When orthorhombic Na2PdS2 (space group Cmc2_1, No. 36) (for T = 300 K) is calculated with r2SCAN, the median group velocity of heat-carrying phonons along the direction of highest thermal conductivity is 2.2 km/s and the median lifetime of heat-carrying phonons along the direction of highest thermal conductivity is 3.1 ps. We ran r2SCAN on monoclinic KAlP4O12 (space group C2/m, No. 12) (for T = 300 K) and found that its median group velocity of heat-carrying phonons along the direction of highest thermal conductivity is 2.0 km/s. We ran r²SCAN+U on KCrO2 (space group R-3m) (at 300 K) and found that its median group velocity of heat-carrying phonons along the direction of highest thermal conductivity is 3.0 km/s and its median lifetime of heat-carrying phonons along the direction of highest thermal conductivity is 6.2 ps. We ran r²SCAN+rVV10 on Mn2PtSe6 (space group C2/m) (at 600 K) and found that its median vg (heat carriers, lowest-κ direction) is 1.1 km/s and its median lifetime of heat-carrying phonons along the direction of lowest thermal conductivity is 36 ps.